DFT results

Formula & Symmetry & System & Method & Result \\
\hline
AgLaOS(001) [P4/nmm]/GeO$_2$(100) [P4$_2$/mnm] heterojunction & - & - & r²SCAN+rVV10 with HSE06 band edges & valence band lineup (film measured from the substrate) 3.71 eV; conduction band lineup (film measured from the substrate) 2.36 eV \\
cesium rubidium silver bromide Cs$_2$RbAg$_2$Br$_7$ & I4/mmm & - & r²SCAN+rVV10 & unsigned quadrupole coupling constant (QCC) of Rb 0.162 MHz; highest ν$_{NQR}$(Rb) 0.081 MHz \\
Ti4CoCu & P4/mmm & - & r²SCAN + SOC & cobalt orbital moment m$_{orb}$ for S ∥ c 0.034 Bohr magnetons \\
NbFeOsAl intermetallic & F-43m & 189Os Mössbauer effect & r2SCAN meta-GGA & Os isomer shift relative to a ¹⁸⁹Ir source -0.58 mm/s; Os quadrupole interaction eQV_zz 0.00 mm/s \\
lithium palladium hydride Li$_2$PdH$_4$ & I4/mmm & - & r²SCAN + SOC & magnitude of the valence-band spin splitting 0.00 meV; α (VB spin splitting) 0.00 eV Å; conduction-band spin splitting 0.00 meV; linear spin-splitting coefficient of the conduction band 0.00 eV Å \\
potassium uranium tantalum oxide K$_4$UTa$_3$O$_{12}$ & Im-3m & - & r²SCAN+U & magnetic moment per atom 0.0 μB per atom \\
TiAl(101) [P4/mmm] on top of KBrO$_3$(11-20) [R3m] & - & - & r²SCAN+rVV10 & minimum atom–atom distance between film and substrate 1.81 Å; interface dipole (ID) -0.201 eV \\
strontium hafnium nitride SrHf$_2$N$_3$ & P-3m1 & - & r2SCAN meta-GGA & formation energy -1.7 eV per atom \\
chromium vanadium iodide CrVI$_4$ & P-1 & - & r²SCAN+U+rVV10 & average volume per atom 33 Å³/atom \\
copper manganese tin selenide CuMnSn$_2$Se$_5$ & Cmc2$_1$ & - & r2SCAN meta-GGA & N_3d(E$_F$) of Cu in states/(eV·Cu atom) 0.56; N_3d(E$_F$) of Mn in states/(eV·Mn atom) 0.33; N_5s(E$_F$) of Sn in states/(eV·Sn atom) 0.13; N_5p(E$_F$) of Sn in states/(eV·Sn atom) 0.13; N_4p(E$_F$) of Se in states/(eV·Se atom) 0.47 \\
Ni$_4$Y$_2$Ge$_3$P & P4mm & - & r2SCAN meta-GGA & interband ε$_2$ at 3 eV 11; interband ε$_2$ at 5 eV 9.0 \\
TiWRh$_6$ intermetallic & P-6m2 & - & r2SCAN meta-GGA & bulk modulus K 283 GPa \\
YAuZn$_3$ intermetallic & P2$_1$/m & - & r2SCAN meta-GGA & average Bader volume of Y 15.4 Å³; average Bader volume of Au 24.8 Å³; average Bader volume of Zn 16.4 Å³ \\
La$_2$SrS$_2$F$_4$ & I4/mmm & - & r2SCAN meta-GGA & static dielectric constant κ 14 \\
Ti4GaSiN2 & P-6m2 & - & r2SCAN meta-GGA & N_3d(E$_F$) of Ti in states/(eV·Ti atom) 0.80; N_4s(E$_F$) of Ga in states/(eV·Ga atom) 0.006; N_4p(E$_F$) of Ga in states/(eV·Ga atom) 0.14; N_3p(E$_F$) of Si in states/(eV·Si atom) 0.19; N_2p(E$_F$) of N in states/(eV·N atom) 0.049 \\
Ca$_2$SnBi$_5$ intermetallic & Cmmm & - & r²SCAN+rVV10 & worst-axis ρ$_{0λ}$ 12.7 ×10⁻¹⁶ Ω m² \\